CuNiIrBa (R3m, #160) by LDA => unit cell volume (hexagonal axes) 237.3 Å³, number of formula units Z 3
GaMgTlS4 (I-4, #82) by r²SCAN+rVV10 => cell volume 338.5 Å³, number of atoms in the cell 14
In4PAs3 (Pm, #6) by PET-OMAD-S (machine-learned potential) => unit cell volume 220.1 Å³, number of formula units Z 1
HfPt2S6 (P-31m, #162) by r²SCAN+rVV10 => unit-cell volume (9 atoms) 188.7 Å³
Ga4SiC4 (P63mc, #186) by r2SCAN => unit cell volume 214.4 Å³, number of formula units Z 2
C2H7N3S2 (P-1) by HSE06+D3(BJ) => volume of the conventional unit cell 271.1 Å³, number of formula units Z 2, volume per atom 9.682 Å³
HfSnS2Se2 (P-3m1) by r²SCAN+D3(BJ) => conventional cell volume 144.1 Å³, number of formula units Z 1
MgZnTe2O8 (P2) by CHGNet 0.3.0 (machine-learned potential) => volume of the conventional unit cell 138.2 Å³, number of atoms in the cell 12